Simulation summary

Compound, Space group, Functional, Remark, Result
K3CaPu2O9, P-3m1, DFT-r2SCAN, -, volume 15.4 Å³/atom
Heusler Rh2MnGe, Fm-3m, DFT-PBE, -, spin moment of Rh 0.00 μB; spin moment of Mn 3.55 μB
CsNbN2, Fd-3m, DFT-r2SCAN, has imaginary modes, electronic permittivity 6.57; refractive index 2.56; birefringence 0.000; reflectance below the gap 0.192; electronic polarisability 13.6 Å³ per formula unit; highest polar longitudinal frequency 933 cm-1
Zn4Ni5Fe, "P4/mmm, tetragonal", DFT-r2SCAN, -, resistivity times mean free path along worst axis 11.8 ×10⁻¹⁶ Ω m²; spin polarisation of current 42 %